DFT results

With PBEsol+DMFT, we obtain for Ti3Co3IrAl (space group C2221) a maximum long-time d-shell magnetic moment in the paramagnetic phase of 0.606 μB, a maximum instantaneous local moment of a d shell of 1.591 μB and a mass enhancement factor of 1.840.

With r2SCAN with HSE06 band edges, we obtain for magnesium at the gallium position in trigonal lanthanum gallium tin oxide La3Ga5SnO14 (space group P321, no. 150) (3f site at (0.76, 0, 0.5), at the chemical potential limit giving the lowest defect formation energy) (remark: By its imaginary polar vibration the perfect crystal would distort at 0 K, and these numbers are for the undistorted form) a ΔE_f(q = +1) with the Fermi energy at the VBM of 1.61 eV, a ΔE_f(q = 0) with the Fermi energy at the VBM of 2.41 eV and a ΔE_f(q = -1) with the Fermi energy at the VBM of 3.52 eV.